Computed values

r2SCAN predicts that CoGe2PdPt6Si2 (Pm, No. 6) (SL with (m, n) = (1, 1)) (remark: doubtful: it includes the strain energy of another functional's geometry) has a heat of formation of -0.45 eV per atom.
r2SCAN+D3 predicts that a-Ge13Sb23Se64 (remark: a learned potential made the glass) has a form. energy of -0.190 eV per atom.
r2SCAN+rVV10 predicts that tin telluride (P63mc, No. 186) has a volumetric mass density of 6.057 g cm⁻³, a mean nearest-neighbour (NN) spacing of 2.933 Å, a unit-cell parameter a of 4.283 Å, a c lattice constant of 17.00 Å and a Te-site bond length averaged over the 3 nearest neighbours of 2.933 Å. In experiments on SnTe (Fm-3m), the density is 6.15 g/cm³ (solid at the melting point).
r2SCAN+SOC predicts that Al2As2InN (Cm, No. 8) (lattice fixed to that of InAl2NSb2) has a mean density of states in a window of roughly ±0.2 eV centred on E_F of 0.291 states/eV per atom.
HSE06 predicts that C13H9N3O5 (P21, No. 4) has a calculated direct band gap of 3.06 eV and a calculated SOC-corrected band gap of 2.96 eV.
PBEsol gives BrISb2Zn4 (I-4, No. 82) a K_0 of 34 GPa.
HSE06 predicts that Na2MnSiO4 (Pc) has an optical permittivity ε_opt of 2.57, a refractive index of 1.60, a birefringence of 0.021, a below-gap reflectance of 0.054 and a clamped-ion polarisability of 8.59 Å³ per formula unit.
r2SCAN gives AlCuMn2 (P4/mmm, No. 123) a modulus of elasticity in shear of 65 GPa and an elastic modulus (E) of 160 GPa.
r2SCAN gives InNb14Sn (Cmmm, No. 65) a resistivity–mean free path product along the worst axis of 12.8 ×10⁻¹⁶ Ω m².
r2SCAN shifted to the HSE06 gap gives MgNa2O12Si5 (P2/c, No. 13) a refractive index at 589 nm in a direction 29° from the a axis of 1.63, a refractive index along the b axis at 589 nm of 1.63 and a principal index of refraction at λ = 589 nm with vibration direction 14° from c of 1.64.
r2SCAN predicts that NTiZr (C2/m, No. 12) has a log-log slope of magnetic moment versus volume of -4.96 and an inverse volume compressibility of 167 GPa.
r2SCAN gives Fe3ScTa2 (P4/mmm, No. 123) a calculated SOC-corrected band gap of 0.00 eV.
r2SCAN + spin-orbit coupling gives conduction electrons in Cu2GeHgSe2Te2 (C2, No. 5) (remark: The undoped crystal's own electrons and holes change the coefficient by 10 μV/K or more up to 10¹⁹ per cm³ at 300 K, up to 10¹⁹ at 600 K and up to 10²⁰ at 900 K, and the second set's often at heavier doping and lower temperature too. Those values hang on the overlap, and on giving electrons and holes the same relaxation time. r2SCAN can close a real gap. HSE06 gives these bands a gap of 0.34 eV) a largest ratio of power factor to scattering time at room temperature with a thermopower of at least 100 μV/K in magnitude of 3.6 ×10¹⁰ W/(m K² s), a largest ratio of power factor to scattering time at 600 K with a thermopower of at least 100 μV/K in magnitude of 11 ×10¹⁰ W/(m K² s) and a largest ratio of power factor to scattering time at 900 K with a thermopower of at least 100 μV/K in magnitude of 20 ×10¹⁰ W/(m K² s).
r2SCAN+rVV10 gives Am2CsCuS4 (Cmcm, No. 63) a site-resolved magnetic moment (Cu) of -0.16 μ_B and a site-resolved magnetic moment (Am) of 5.94 μ_B.
r2SCAN + spin-orbit coupling predicts that Cl8CsYZn2 (R-3, No. 148) has a valence-band spin splitting of 0.00 meV, a coefficient α of the SOC-induced valence-band spin splitting of 0.00 eV Å, a spin splitting of the conduction band of 0.00 meV and a conduction-band spin-splitting coefficient α of 0.00 eV Å.
HSE06 predicts that O6TaTiV (P42nm, No. 102) has a calculated bandgap of 2.50 eV.
r2SCAN predicts that the (101) face of GeRh2SiY (I4mm, No. 107) (Y-terminated, with Rh beneath) has a work function of 2.71 eV.
r2SCAN + spin-orbit coupling predicts that silver copper sulfide (Cmcm, No. 63) (remark: The undoped crystal's own electrons and holes change the coefficient by 10 μV/K or more up to 10¹⁹ per cm³ at 600 K and up to 10²⁰ at 900 K, and the second set's often at heavier doping and lower temperature too. Those values, of which some even have their sign reversed, hang on the gap, and on giving electrons and holes the same relaxation time. r2SCAN usually makes a gap too narrow. HSE06 gives these bands a gap of 1.04 eV) has a conductivity-to-relaxation-time ratio (undoped, c direction, 300 K) of 0.00056 ×10¹⁸ per Ω m s, a conductivity-to-relaxation-time ratio (undoped, c direction, 600 K) of 0.094 ×10¹⁸ per Ω m s and a conductivity-to-relaxation-time ratio (undoped, c direction, 900 K) of 0.70 ×10¹⁸ per Ω m s.
PBEsol predicts that Cs2SrTe2 (Ibam, No. 72) has a hole conductivity effective mass (directional harmonic mean) of 0.944 m0.
vdW-DF-cx predicts that Co2NbSn (Fm-3m, No. 225) has a calculated bandgap of 0.00 eV.
r2SCAN shifted to the HSE06 gap predicts that LaNO5Ta2 (P21, No. 4) has a long-wavelength limit of the optical refractive index n_∞ of 2.28, an optical permittivity ε_opt of 5.18, an index of refraction n for 589 nm light of 2.36, a birefringence Δn at long wavelengths of 0.173, a refractive-index anisotropy at 589 nm of 0.217 and an Abbe number (ν_d) of 21.
RPBE predicts that the (001) face of Be4PPd5 (P4/mmm, No. 123) has a H adsorption energy (RPBE) of -0.26 eV, a S adsorption energy (RPBE) of -0.45 eV and a DFT-RPBE ΔΔE_ads(H − S) of 0.19 eV.
r2SCAN predicts that GeMo5V6 (Immm, No. 71) has a C44 of 75.8 GPa, a C55 of 103 GPa and a C66 of 66.5 GPa.
r2SCAN gives IrAuSn2 (P-3m1) a Δ_SC of 0.090 meV, a London length λ_L of 37 nm, a coherence length of 1500 nm, a Sommerfeld constant γ including the electron-phonon factor (1 + λ) of 5.4 mJ/(K² mol of formula units), a DOS at E_F summed over both spin channels of 0.38 per eV per atom and an ω_p of 6.5 eV.
BEEF-vdW gives zincite (zinc oxide) a heat of formation of -1.46 eV per atom. Experiment gives it a formation enthalpy of -348 kJ/mol (298 K).
r2SCAN predicts that the (0001) face of Fe5Ge (P-3m1, No. 164) (terminated by half a plane of Ge, with Fe beneath) has an outward relaxation of surface Ge atoms relative to the slab center of -0.16 Å.
r2SCAN with HSE06 band edges gives Lu vacancy in LuNbO4 (P2/c) (in the growth that favours it most) (remark: further charges may be stable) a formation energy at the VBM for charge state +3 of 4.08 eV, a formation energy at the VBM for charge state +2 of 3.79 eV, a formation energy at the VBM for charge state +1 of 4.67 eV, a formation energy at the VBM for charge state 0 of 5.79 eV, a formation energy at the VBM for charge state -1 of 7.18 eV and a formation energy at the VBM for charge state -3 of 9.95 eV.
r2SCAN gives Ca3Ga4Si2 (C2/m) an imaginary part of the interband dielectric function at 0.5 eV of 45, an imaginary part of the interband dielectric function at 0.75 eV of 48, an imaginary part of the interband dielectric function at 1 eV of 22, an imaginary part of the interband dielectric function at 1.25 eV of 21, an imaginary part of the interband dielectric function at 1.5 eV of 17 and an imaginary part of the interband dielectric function at 2 eV of 17.
strained cells' levels (r2SCAN, without spin-orbit coupling) gives HgZnSeS (R3m) a hole deformation potential of 2.7 eV.
r2SCAN with HSE06's opening predicts that amorphous SiO2/largely crystalline HfO2 with an oxide layer of Li, at 10.9×10¹⁴ cations/cm² (remark: a learned potential made the glass; this method failed its lab check) has a calculated slab band gap of 4.949 eV.
r2SCAN+rVV10 predicts that the (103) face of Ac2O2Te (I4/mmm, No. 139) has an E_surf of 0.82 J m⁻².
r2SCAN predicts that europium(II) thiocyanate (C2/c, No. 15) has an rms vibrational amplitude of Eu in the a direction at 298 K of 0.122 Å, an rms vibrational amplitude of Eu in the b direction at 298 K of 0.108 Å, a √⟨u_c²⟩ of Eu at 298 K of 0.111 Å, an rms vibrational amplitude of C in the a direction at 298 K of 0.128 Å, an rms vibrational amplitude of C in the b direction at 298 K of 0.115 Å and a √⟨u_c²⟩ of C at 298 K of 0.122 Å.